DFT results

Cs(HF)(H2PO4) [Pbca] by r²SCAN => electron effective mass 0.51 m₀